First-principles data

| crystal | space group | functional | result |
|---|---|---|---|
| CAsOF₇ | Cm, monoclinic | a learned potential, harmonic, on a structure that the potential relaxed and DFT didn't | frequency of the softest zone-centre optic mode with a machine-learning interatomic potential (negative when imaginary) 54 cm⁻¹; MLIP highest zone-center phonon frequency without the non-analytical correction 1810 cm⁻¹; minimum phonon frequency over cell-doubling q-points with a machine-learned interatomic potential (negative values denote imaginary frequencies) 14 cm⁻¹; MLIP maximum phonon frequency 1853 cm⁻¹ |
| V₄W₅O₂₅ | I4̄, tetragonal | a learned potential, harmonic, on a structure that the potential relaxed and DFT didn't | frequency of the softest zone-centre optic mode with a machine-learning interatomic potential (negative when imaginary) -156 cm⁻¹; MLIP highest zone-center phonon frequency without the non-analytical correction 1065 cm⁻¹; minimum phonon frequency over cell-doubling q-points with a machine-learned interatomic potential (negative values denote imaginary frequencies) -157 cm⁻¹; most negative phonon frequency (MLIP, 0 if no imaginary modes) -157 cm⁻¹; MLIP maximum phonon frequency 1109 cm⁻¹ |
| MgGeV₂O₈ | C2/m, monoclinic | a learned potential, harmonic, on a structure that the potential relaxed and DFT didn't | frequency of the softest zone-centre optic mode with a machine-learning interatomic potential (negative when imaginary) 164 cm⁻¹; MLIP highest zone-center phonon frequency without the non-analytical correction 994 cm⁻¹; minimum phonon frequency over cell-doubling q-points with a machine-learned interatomic potential (negative values denote imaginary frequencies) 86 cm⁻¹; most negative phonon frequency (MLIP, 0 if no imaginary modes) 0 cm⁻¹; MLIP maximum phonon frequency 1057 cm⁻¹; first moment of the normalised phonon DOS from a machine-learned potential 434 cm⁻¹ |
| RuCu₃Si₃ | R3, rhombohedral | PET-MAD, harmonic, on a structure that the potential relaxed and DFT didn't | frequency of the softest zone-centre optic mode with a machine-learning interatomic potential (negative when imaginary) 117 cm⁻¹; MLIP highest zone-center phonon frequency without the non-analytical correction 385 cm⁻¹; minimum phonon frequency over cell-doubling q-points with a machine-learned interatomic potential (negative values denote imaginary frequencies) 82 cm⁻¹; most negative phonon frequency (MLIP, 0 if no imaginary modes) 0 cm⁻¹; MLIP maximum phonon frequency 448 cm⁻¹; first moment of the normalised phonon DOS from a machine-learned potential 222 cm⁻¹ |
| Cu2ZnGe2 | P3m1 | PET-MAD, harmonic, on a structure that the potential relaxed and DFT didn't | frequency of the softest zone-centre optic mode with a machine-learning interatomic potential (negative when imaginary) 8 cm⁻¹; MLIP highest zone-center phonon frequency without the non-analytical correction 285 cm⁻¹; minimum phonon frequency over cell-doubling q-points with a machine-learned interatomic potential (negative values denote imaginary frequencies) 4 cm⁻¹; most negative phonon frequency (MLIP, 0 if no imaginary modes) 0 cm⁻¹; MLIP maximum phonon frequency 285 cm⁻¹; first moment of the normalised phonon DOS from a machine-learned potential 165 cm⁻¹ |
| POF7 | P1 | a learned potential, harmonic, on a structure that the potential relaxed and DFT didn't | frequency of the softest zone-centre optic mode with a machine-learning interatomic potential (negative when imaginary) 31 cm⁻¹; MLIP highest zone-center phonon frequency without the non-analytical correction 1007 cm⁻¹; minimum phonon frequency over cell-doubling q-points with a machine-learned interatomic potential (negative values denote imaginary frequencies) -9 cm⁻¹; MLIP maximum phonon frequency 1052 cm⁻¹ |